First-principles data

Crystal; Symmetry; Method; Highest Γ-point phonon frequency of the simulation cell [cm⁻¹]
KLiS; F-43m; DFT (PBEsol); 270.3